Simulation summary

Crystal	Symmetry	Case	Method	Remark	Result
Li$_2$NaInCl$_6$	R3	-2.4% (10$\bar{1}$0) biaxial strain	PET-OMat-S (machine-learned potential)	-	average volume per atom 22.3 Å^3/atom
AgGeNO	Pmc2$_1$	-	PBEsol	-	hole conductivity effective mass (directional harmonic mean) 0.854 m_e; shear modulus (VRH average) 41.84 GPa; aggregate Young's modulus Y (VRH) 105.0 GPa; ω$_{max}$(Γ) of the simulation cell 867.3 1/cm; polycrystalline Poisson's ratio ν (Hill average) 0.254; polycrystalline P-wave velocity 4.635 km/s
Ag$_2$GeS$_3$	Cc	-	r2SCAN	signs depend on the cell's orientation	electro-optical coefficient r11 4.99 pm/V; electro-optical coefficient r62 -4.97 pm/V; electro-optical coefficient r21 -4.93 pm/V; electro-optical coefficient r42 4.32 pm/V; electro-optical coefficient r23 3.57 pm/V; electro-optical coefficient r51 3.21 pm/V
Os$_2$Se$_5$	C2/m	-	HSE06	-	min. optical phonon freq. at Γ (imag. as negative) 15.34 1/cm